Calculated properties

Ni2Ag2In5Bi (space group P3m1) by SevenNet-0 (machine-learned potential) => cell volume V (Z = 1) 218.2 Å³
tetragonal WCaO<sub>4</sub> by HSE06 => conventional cell volume 315.8 Å³, number of formula units Z 4
tetragonal Zn<sub>4</sub>CsSbAs<sub>2</sub> (space group P4/mmm, no. 123) by r2SCAN => cell volume 197.7 Å³, number of formula units Z 1
WN (space group P63mc) by PBE => unit-cell volume (Z = 8) 164.2 Å³, volume per atom 10.26 Å³
orthorhombic InY<sub>3</sub>O<sub>6</sub> (space group Ibca, no. 73) by r2SCAN+rVV10 => unit cell volume 1151 Å³, number of atoms in the cell 80
rhombohedral NiSrLi<sub>6</sub>O<sub>6</sub> (space group R-3m, no. 166) by PBE => cell volume (hexagonal axes) 390.6 Å³, number of atoms in the cell 42
orthorhombic HgCaSrAs<sub>2</sub> (space group Cmc2<sub>1</sub>, no. 36) by r2SCAN+rVV10 => volume of the conventional unit cell 523.2 Å³, number of formula units Z 4, volume per atom 26.16 Å³
orthorhombic Cu<sub>6</sub>BaK<sub>4</sub>O<sub>12</sub> (space group Cmmm, no. 65) by r2SCAN+U => conventional cell volume 761.8 Å³, number of atoms in the cell 46